DFT results

| crystal | space group | method | remark | result |
|---|---|---|---|---|
| BiScBa3Sb2 | #12 | r²SCAN | - | cell volume V 1194 Å³; number of formula units Z 4 |
| V7P4 | #12 | r²SCAN | - | unit-cell volume 556.2 Å³; number of formula units Z 4 |
| lanthanum oxide | #191 | PBE | - | unit cell volume (Z = 1) 115.3 Å³ |
| Ca2MgH6 | P-3m1 | SCAN | - | cell volume (9 atoms) 92.89 Å³ |
| SrAu2Cu | R-3m | r²SCAN | - | conventional cell volume (hexagonal axes) 271.9 Å³; number of formula units Z 3; volume per atom 22.66 Å³ |
| Se | C2 | MACE-MPA-0+D3(BJ) (machine-learned potential) | doubtful: it relaxed to a cell whose proportions differ from the given one's by over 8% | cell volume V (6 atoms) 172.3 Å³; volume per atom 28.71 Å³ |
| Pt3Fe26 | #166 | r²SCAN | - | cell volume (hexagonal axes, 87 atoms) 1065 Å³ |
| Sn4ZnPt3Y2 | #115 | r²SCAN | - | unit cell volume (10 atoms) 215.5 Å³ |
| MgHfO3 | P4mm | MS2 | - | unit cell volume (5 atoms) 67.40 Å³ |
| spinel Zn2SnO4 | Fd-3m | rigid-ion Morse (force field) | - | unit cell volume 629.4 Å³; number of atoms in the cell 56 |
| HgMg4STe4 | #160 | r²SCAN | - | unit-cell volume (hexagonal axes) 952.8 Å³; number of formula units Z 3 |
| SnSi7 | P3m1 | GFN1-xTB (tight binding) | - | unit cell volume 184.4 Å³; number of formula units Z 1; volume per atom 23.05 Å³ |
| ZnCNi3 | Pm-3m | PBEsol | - | unit cell volume (Z = 1) 51.45 Å³ |
| Ni3Pd | #166 | PBEsol | - | unit cell volume (hexagonal axes, 12 atoms) 139.5 Å³; volume per atom 11.63 Å³ |
| NiIrPtSi3 | #6 | PBEsol | - | cell volume V 157.3 Å³; number of atoms in the cell 12 |
| ε-iron | - | WC | - | cell volume 19.70 Å³; number of atoms in the cell 2 |